tetragonal Rb2SeCl4 [I4/mmm, tetragonal]; r²SCAN+rVV10; effective mass of electrons 0.92 mₑ
monoclinic BeLiKH4 [P21/m, monoclinic]; DFT (r2SCAN); effective mass of electrons 1.20 mₑ
K4Sr2SiP4 [Cc]; r²SCAN+rVV10; effective mass of electrons 0.38 mₑ
K2FCl [R-3m]; DFT-PBEsol; effective mass of electrons 0.49 mₑ
tetragonal PbSr2O4 [I4/mmm, tetragonal]; DFT (r2SCAN); effective mass of electrons 0.41 mₑ
trigonal TaTiScO6 [P-31c, trigonal]; DFT (r2SCAN) (remark: doubtful); effective mass of electrons 1.91 mₑ
LiAuP2 [C2/m]; r²SCAN-L; effective mass of electrons 0.23 mₑ
monoclinic SnZnS2 [C2/m, monoclinic]; HSEsol (remark: doubtful: the gap is so narrow that the bands may be inverted); effective mass of electrons 0.24 mₑ
orthorhombic Sc2Cu2Ba4O9 [Fmmm, orthorhombic]; DFT (r2SCAN); effective mass of electrons 8.00 mₑ
monoclinic HfCaGeO5 [C2/c, monoclinic]; DFT-PBEsol; effective mass of electrons 0.43 mₑ
triclinic C8H9NOS [P-1, triclinic]; r²SCAN+rVV10; effective mass of electrons 6.40 mₑ
C10H6Br6N2O2 [P-1]; HSE06+D3(BJ); effective mass of electrons 1.62 mₑ
rhombohedral LaFCl2 [R3m, rhombohedral], under uniaxial strain of +1% in the [1-100] direction; HSE06+D3; effective mass of electrons 1.28 mₑ
trigonal Na2Ba6Nb2O17P2 [P-3m1, trigonal]; DFT (r2SCAN); effective mass of electrons 2.20 mₑ
monoclinic AlSr3N3 [P21/c, monoclinic]; DFT (r2SCAN); effective mass of electrons 0.31 mₑ
Y2O2IBr [C2/m]; HSE06+D3(BJ); effective mass of electrons 1.00 mₑ
K3HgF6 [P21/c]; DFT (r2SCAN); effective mass of electrons 14.00 mₑ
tetragonal LiFrPo [P4/nmm, tetragonal]; HSE12s+SOC; effective mass of electrons 0.13 mₑ
tetragonal SiGeO4 [I-4, tetragonal], strained +3.6% in shear between [100] and [001]; LMBJ; effective mass of electrons 0.75 mₑ
tetragonal CaSrBa2O4 [P4/mmm, tetragonal]; DFT-PBEsol; effective mass of electrons 0.52 mₑ
PbSn2Mg2Te5 [I4mm]; DFT-PBEsol (remark: doubtful: the gap is so narrow that the bands may be inverted); effective mass of electrons 0.33 mₑ
LaGaIn2O6 [R-3]; optPBE-vdW; effective mass of electrons 0.35 mₑ
orthorhombic Pu2CuRbS4 [Cmcm, orthorhombic]; DFT (r2SCAN); effective mass of electrons 3.80 mₑ
monoclinic V3BiBa2O11 [P21/c, monoclinic]; DFT (r2SCAN); effective mass of electrons 5.50 mₑ